DFT results

r²SCAN predicts that ErZnAsO (P4/nmm, no. 129) has an isochoric molar heat capacity at 50 K of 28.4 J/(mol K), an isochoric molar heat capacity at 100 K of 56.4 J/(mol K), an isochoric molar heat capacity at 200 K of 80.0 J/(mol K), an isochoric molar heat capacity at 298 K of 89.2 J/(mol K), an isochoric molar heat capacity at 600 K of 96.8 J/(mol K) and an isochoric molar heat capacity at 1000 K of 98.8 J/(mol K).
GGA-PBEsol gives NbMo3 (P4/mmm, no. 123) a min. optical phonon freq. at Γ (imag. as negative) of 146.7 cm^-1, a direction-averaged CLTE at room temperature of 4.996 ppm/K, a linear thermal expansion coefficient perpendicular to the c axis at room temperature of 4.714 ppm/K, an α_c at room temperature of 5.560 ppm/K, a Grüneisen coefficient at a temperature of 300 K of 1.563 and a molar heat capacity at constant pressure and 300 K of 94.40 J/(mol K).
r²SCAN gives BaSr3Cu (Pm-3m, no. 221) an energy above hull (E_hull) of 56 meV atom⁻¹, a cohesive energy of 2.24 eV/atom, a Fermi-level density of states of 0.81 per eV per atom, a γ_band of 9.55 mJ/(mol K²) and a theoretical density of 3.21 g/cm3.
r2SCAN+rVV10 predicts that TlAuH2Cl8 (P-1) has an isochoric molar heat capacity at 50 K of 110 J/(mol K), an isochoric molar heat capacity at 100 K of 175 J/(mol K), an isochoric molar heat capacity at 200 K of 230 J/(mol K), an isochoric molar heat capacity at 298 K of 253 J/(mol K), an isochoric molar heat capacity at 600 K of 276 J/(mol K) and an isochoric molar heat capacity at 1000 K of 287 J/(mol K).
r²SCAN gives Y3Ni2PdAl3 (P-62m, no. 189) an energy above hull (E_hull) of 41 meV atom⁻¹, a cohesive energy of 4.73 eV/atom, a Fermi-level density of states of 0.76 per eV per atom, a γ_band of 16.20 mJ/(mol K²) and a theoretical density of 5.63 g/cm3.
PBEsol+DMFT predicts that Co2PdPtMn8 (C2/m, no. 12) has a Sommerfeld coefficient γ of 171.7 mJ/(mol K²).
r²SCAN gives Sr4MgPd (C2/c) an energy above hull (E_hull) of 73 meV atom⁻¹, a cohesive energy of 2.37 eV/atom, a Fermi-level density of states of 0.80 per eV per atom, a γ_band of 11.22 mJ/(mol K²) and a theoretical density of 3.37 g/cm3.
r2SCAN+U predicts that MnTaMoO6 (P42nm) has a phonon entropy S_ph(50 K) of 10.8 J/(mol K), a phonon entropy S_ph(100 K) of 41.4 J/(mol K), a phonon entropy S_ph(200 K) of 112.5 J/(mol K), a phonon entropy S_ph(298 K) of 173.7 J/(mol K), a phonon entropy S_ph(600 K) of 308.7 J/(mol K) and a phonon entropy S_ph(1000 K) of 418.5 J/(mol K).